[HSE12s] Ag2GeS3SeZn (Cm): cell volume V (Z = 2) = 361.0 Å³
[SevenNet-l3i5 (machine-learned potential)] TiCo2NiSi2 (Pmn21): volume of the conventional unit cell = 143.8 Å³, number of formula units Z = 2
[DFT-LDA] ordered Ba0.5Sr0.5TiO3 (Fm-3m): conventional cell volume = 477.0 Å³, number of atoms in the cell = 40, volume per atom = 11.92 Å³
[HSEsol+SOC] B2CoPt (C2/m): unit cell volume = 143.2 Å³, number of atoms in the cell = 16
[PET-OMAD-S (machine-learned potential)] As4Ta5 (I4/m): cell volume (18 atoms) = 326.0 Å³
[r2SCAN+rVV10] Ba2ZrSe2S2 (I4/mmm): conventional cell volume (14 atoms) = 405.0 Å³
[PET-MAD-S 1.6 (machine-learned potential)] NbRu2Ta (P4/mmm): unit-cell volume = 63.65 Å³, number of formula units Z = 1
[r2SCAN meta-GGA] BaCaAu2P2 (P-3m1): conventional cell volume (6 atoms) = 138.8 Å³, volume per atom = 23.13 Å³
[EAM (force field)] Al5Co2Ta (P2/m): unit cell volume (8 atoms) = 120.8 Å³
[DFT (PBEsol)] As2Mg3PRbZn (Pmm2): unit-cell volume = 190.5 Å³, number of atoms in the cell = 8
[r2SCAN meta-GGA] LaV6Sn6 (P6/mmm): unit cell volume (13 atoms) = 246.1 Å³
[r2SCAN+rVV10] YMnTe3 (Pnma): unit cell volume (20 atoms) = 559.2 Å³, volume per atom = 27.96 Å³